Simulation summary

| compound | symmetry | case | method | remark | highest Γ-point phonon frequency [cm⁻¹] |
|---|---|---|---|---|---|
| RuGe2 | #58 | using the PtGe2 cell parameters | HSE06 | without LO-TO splitting | 354 |
| KNaReH9 | #62 | - | r2SCAN | without LO-TO splitting | 2095 |
| Sn2TaSe4Te2 | #12 | - | rev-vdW-DF2 | without LO-TO splitting | 197 |
| LiTiRhSn | #216 | - | PET-OMAD-S+D3(BJ) (machine-learned potential) | without LO-TO splitting | 426 |
| 2H-BaNiO3 | #194 | - | PBEsol | without LO-TO splitting | 642 |
| TiTaMoIr | #216 | - | PBEsol | without LO-TO splitting | 250 |
| ordered K0.5Na0.5ZnP | #164 | - | PBEsol | without LO-TO splitting | 335 |
| Lu2Cu2SrPbTe6 | #38 | - | MACE-MPA-0 (machine-learned potential) | without LO-TO splitting | 146 |
| Na2HfBr2I4 | #12 | - | PET-OMat-S (machine-learned potential) | without LO-TO splitting | 186 |
| AgInGeSe4 | #82 | - | r²SCAN+rVV10 | without LO-TO splitting | 277 |
| Ca2MgO3 | #164 | - | r2SCAN | without LO-TO splitting | 571 |
| ZrRhCuIn | #216 | - | PET-OMat-S (machine-learned potential) | without LO-TO splitting | 180 |
| Ti5Si | Cmmm | - | PET-OMAD-S (machine-learned potential) | without LO-TO splitting | 305 |
| InAl2As3 | #9 | - | r²SCANh | without LO-TO splitting | 364 |
| Ti2Cr | #63 | - | r2SCAN | without LO-TO splitting | 282 |
| ordered MgSe0.5Te0.5 | #123 | sheared by +2.25% between the [100] and [001] axes | PBEsol | without LO-TO splitting | 247 |
| wurtzite-stannite Cu2CdSiSe4 | - | - | SevenNet-l3i5 (machine-learned potential) | without LO-TO splitting | 388 |
| TaRh | #123 | - | HSE06 | without LO-TO splitting | 198 |
| PdCaF6 | #148 | - | PBEsol | without LO-TO splitting | 586 |
| GeSi7C2 | R3m | at 6 GPa | MACE-MPA-0 (machine-learned potential) | without LO-TO splitting | 675 |
| ScHfZr3 | #8 | - | PET-OMat-S (machine-learned potential) | without LO-TO splitting | 186 |
| MnPd3O8 | R-3m | - | r2SCAN | without LO-TO splitting | 609 |
| IrPt4Al5 | #83 | - | PBEsol | without LO-TO splitting | 359 |
| ordered Ge0.125Si0.875 | #115 | ε_biax = +1.5% in the (001) plane | r2SCAN | without LO-TO splitting | 500 |
| HfSiC2 | P63mc | - | PET-OMAD-S (machine-learned potential) | without LO-TO splitting | 833 |
| YZrC2 | P4/mmm | - | MACE-MPA-0 (machine-learned potential) | without LO-TO splitting | 543 |
| SrNbO2N | #46 | - | r2SCAN | has imaginary modes; without LO-TO splitting | 960 |
| AgZn2InSe4 | #121 | - | r2SCAN | without LO-TO splitting | 221 |
| BaAu4As2 | C2/m | - | PBEsol | without LO-TO splitting | 213 |
| FrCs3Cl4 | Cmmm | - | HSE06 | without LO-TO splitting | 132 |
| TaCo2B4 | #71 | - | r2SCAN | without LO-TO splitting | 823 |
| cristobalite-like GeSe2 | #122 | - | r²SCAN+rVV10 | without LO-TO splitting | 296 |